First-principles data

Q: What does DFT-r2SCAN give for Ba3ScNb2O9 in P-3m1?
A: The unit cell volume (15 atoms) is 208.9 Å³.

Q: What does DFT-PBE give for Ge3ZrO8 in Amm2?
A: The unit cell volume is 272.8 Å³, the number of atoms in the cell is 24 and the volume per atom is 11.37 Å³.

Q: What does r²SCAN+U give for NaMgFe(SO4)3 in R-3?
A: The unit cell volume (hexagonal axes, Z = 6) is 1386 Å³ and the volume per atom is 12.83 Å³.

Q: What does rVV10 give for Zr2Sn3S3Se7 in Cm?
A: The unit cell volume (30 atoms) is 782.6 Å³ and the volume per atom is 26.09 Å³.

Q: What does DFT-r2SCAN give for Fr3LuF6 in I4/m?
A: The unit cell volume (Z = 2) is 487.0 Å³.

Q: What does rigid-ion Morse (force field) give for TiO2(B) in C2/m (remark: doubtful: it relaxed to a cell whose proportions differ from the given one's by over 8%)?
A: The unit cell volume (Z = 8) is 294.1 Å³.

Q: What does r²SCAN+rVV10 give for Y3IrI3 in P63/mcm?
A: The unit cell volume is 482.9 Å³ and the number of formula units Z is 2.

Task: estimate the DFT-PBEsol result for Ru4CoAl5 in P4/mmm.
Answer: unit cell volume 128.4 Å³ and number of formula units Z 1

Task: estimate the DFT-r2SCAN result for TaAg2Al2Ge in I4/mmm.
Answer: unit cell volume 405.8 Å³ and number of formula units Z 4

Q: What does MACE-MPA-0 (machine-learned potential) give for Hf2NbSiO8 in Cmm2?
A: The unit cell volume is 272.4 Å³ and the number of atoms in the cell is 24.

Task: estimate the DFT-HSE06 result for Pb7SnS8 in Fm-3m.
Answer: unit cell volume 1685 Å³ and number of atoms in the cell 64

Task: estimate the DFT-PBEsol result for GaAlN2 in P3m1.
Answer: unit cell volume 87.32 Å³, number of formula units Z 2 and volume per atom 10.91 Å³

Q: What does r²SCAN+rVV10 give for Ac3MgIr in Pnma?
A: The unit cell volume is 761.4 Å³ and the number of formula units Z is 4.

Task: estimate the MACE-MPA-0 (machine-learned potential) result for K2MnBr4 in I4/mmm (remark: not the ground state).
Answer: unit cell volume (Z = 2) 480.0 Å³

Q: What does DFT-r2SCAN give for GaBAsSb in Pmm2?
A: The unit cell volume is 82.22 Å³, the number of atoms in the cell is 4 and the volume per atom is 20.55 Å³.

Task: estimate the DFT-HSE06 result for LuBiWO6 in P21.
Answer: unit cell volume (18 atoms) 247.0 Å³ and volume per atom 13.72 Å³

Task: estimate the PET-OMAD-S+D3(BJ) (machine-learned potential) result for tellurium-I (remark: doubtful).
Answer: unit cell volume (3 atoms) 89.09 Å³

Q: What does DFT-r2SCAN give for AuCr2Se4 in Fd-3m?
A: The unit cell volume is 1201 Å³ and the number of atoms in the cell is 56.

Q: What does DFT-r2SCAN give for MgHfN2 in R-3m?
A: The unit cell volume (hexagonal axes, Z = 3) is 134.5 Å³ and the volume per atom is 11.21 Å³.

Task: estimate the PET-MAD-S 1.6 (machine-learned potential) result for Ca2PdCuAl4 in Amm2.
Answer: unit cell volume (Z = 2) 313.8 Å³

Q: What does PBE+D3(BJ) give for MoReTe4 in P-6m2?
A: The unit cell volume (6 atoms) is 143.9 Å³ and the volume per atom is 23.99 Å³.

Q: What does r²SCAN+D4 give for zavaritskite (bismuth oxyfluoride)?
A: The unit cell volume is 86.22 Å³, the number of formula units Z is 2 and the volume per atom is 14.37 Å³.

Task: estimate the AM05 result for ordered Hf0.5Zr0.5O2 in P21.
Answer: unit cell volume (12 atoms) 133.6 Å³

Task: estimate the DFT-r2SCAN result for Sr3Ni2O5 in Cmmm.
Answer: unit cell volume 272.0 Å³ and number of atoms in the cell 20

Q: What does DFT-r2SCAN give for zinc-blende SiGe?
A: The unit cell volume is 170.5 Å³ and the number of formula units Z is 4.

Task: estimate the PET-OMat-S (machine-learned potential) result for cubic lutetium dihydride.
Answer: unit cell volume (Z = 4) 126.1 Å³

Task: estimate the DFT-HSE06 result for Ba2SrIrO6 in C2/m.
Answer: unit cell volume 313.6 Å³, number of atoms in the cell 20 and volume per atom 15.68 Å³

Task: estimate the DFT-r2SCAN result for Sc3Ti2N5 in R-3m.
Answer: unit cell volume (hexagonal axes) 314.7 Å³ and number of formula units Z 3

Task: estimate the HSEsol result for InAlP2 in Cm.
Answer: unit cell volume 538.8 Å³, number of atoms in the cell 24 and volume per atom 22.45 Å³

Q: What does DFT-r2SCAN give for Mn2CoRhAs2 in Pm?
A: The unit cell volume is 254.5 Å³ and the number of formula units Z is 3.

Q: What does DFT-PBEsol give for AlB2N3 in I-4m2?
A: The unit cell volume is 87.42 Å³, the number of formula units Z is 2 and the volume per atom is 7.285 Å³.

Task: estimate the MACE-MPA-0 (machine-learned potential) result for NbAuAl in Cmcm.
Answer: unit cell volume 201.5 Å³ and number of formula units Z 4